1. ScMgPd (No. 189): r2SCAN meta-GGA Mg quadrupolar coupling constant CQ (absolute value) 1.72 MHz, position of the highest-frequency peak in the magnesium NQR spectrum 0.471 MHz
2. CsGaCl3 (No. 2): r²SCAN+rVV10 Ga quadrupolar coupling constant CQ (absolute value) 40.6 MHz, position of the highest-frequency peak in the gallium NQR spectrum 20.6 MHz
3. Y6BSe3S2 (No. 12): r2SCAN meta-GGA S quadrupolar coupling constant CQ (absolute value) 0.486 MHz, position of the highest-frequency peak in the sulfur NQR spectrum 0.244 MHz
4. C7H3KN2O6 (No. 15): r²SCAN+rVV10 N quadrupolar coupling constant CQ (absolute value) 1.18 MHz, position of the highest-frequency peak in the nitrogen NQR spectrum 0.902 MHz
5. MgTiNi2Sn2 (R3m): r2SCAN meta-GGA Ti quadrupolar coupling constant CQ (absolute value) 4.13 MHz, position of the highest-frequency peak in the titanium NQR spectrum 0.886 MHz
6. CsMn(SeO4)2 (C2/m): r2SCAN meta-GGA Mn quadrupolar coupling constant CQ (absolute value) 45.2 MHz, position of the highest-frequency peak in the manganese NQR spectrum 13.3 MHz, Vzz(Se) -6.86 ×10²¹ V/m², quadrupole asymmetry parameter for selenium 0.38
7. CsNbS3 (No. 11): r²SCAN+rVV10 Nb quadrupolar coupling constant CQ (absolute value) 31.1 MHz, position of the highest-frequency peak in the niobium NQR spectrum 4.94 MHz
8. Sc3PdPt2Ga3 (No. 189): r2SCAN meta-GGA Pd quadrupolar coupling constant CQ (absolute value) 94.4 MHz, position of the highest-frequency peak in the palladium NQR spectrum 28.3 MHz, Vzz(Ga) 4.78 ×10²¹ V/m², quadrupole asymmetry parameter for gallium 0.85, Ga quadrupolar coupling constant CQ (absolute value) 19.8 MHz, position of the highest-frequency peak in the gallium NQR spectrum 11.0 MHz
9. CaTaWO6 (P42nm): r²SCAN+U Ta quadrupolar coupling constant CQ (absolute value) 2063 MHz, position of the highest-frequency peak in the tantalum NQR spectrum 419 MHz, Vzz(W) -6.74 ×10²¹ V/m², quadrupole asymmetry parameter for tungsten 0.15
10. Cs2NiU3O12 (No. 166): r²SCAN+U Ni quadrupolar coupling constant CQ (absolute value) 0.431 MHz, position of the highest-frequency peak in the nickel NQR spectrum 0.216 MHz, Vzz(U) 29.9 ×10²¹ V/m², quadrupole asymmetry parameter for uranium 0.07